compound, symmetry, case, functional, surface energy [J/m2]
AlMgY(10-10) surface, P63/mmc, 13.1 Å slab, DFT (r2SCAN), 1.49
GaLa4LiO8(110) surface, Cmmm, -, DFT (r2SCAN), 0.94